rock-salt MgSe (space group Fm-3m) by PBEsol → directionally averaged linear coefficient of thermal expansion (CTE) at room temperature 16.77 ×10⁻⁶ K⁻¹, average Grüneisen parameter at room temperature 1.708, heat capacity at room temperature under constant pressure 48.24 J/(mol K), third-law entropy at 298.15 K 65.96 J/(mol K); vs measured: heat capacity 47.98 J/(mol K) (rock salt, 298 K), standard entropy 62.76 J/(mol K) (rock salt, 298 K)
ReTe₂ (rhenium ditelluride) (space group No. 14), element: Te by r²SCAN+rVV10, harmonic, at constant volume → harmonic heat capacity at 298 K by r2SCAN 71.1 J/(mol K)
Co₃V₂O₁₀ (space group No. 166), double counting: following, kelvin: 600 by PBEsol+DMFT at 600 K → share of the density of states projected onto magnetic ions at the poorer gap edge in dynamical mean-field theory (0 if there is no gap or a wide band sets it) 0.0 %, electronic heat capacity coefficient by DMFT 46 mJ/(mol K²)
Ag (elemental silver) (space group No. 225) by PBEsol → directionally averaged linear coefficient of thermal expansion (CTE) at room temperature 16.86 ×10⁻⁶ K⁻¹, average Grüneisen parameter at room temperature 2.447, heat capacity at room temperature under constant pressure 25.32 J/(mol K), third-law entropy at 298.15 K 41.31 J/(mol K); vs measured: linear thermal expansion coefficient 19 10⁻⁶/K (at STP), Grüneisen parameter 2.4 (fcc, 298 K, from expansion, compressibility and heat capacity), heat capacity 24.8 J/(mol K) (300 K), standard entropy 42.55 J/(mol K) (native silver, 298 K)